Computed values

1. orthorhombic Mn-Pd-Pt compound Mn3Pd2Pt3 (space group Cmmm, no. 65): r²SCAN formation energy per atom -0.6 eV/atom
2. monoclinic KOsOBr4 (space group C2/m, no. 12): r2SCAN+D3(BJ) formation energy per atom -1.1 eV/atom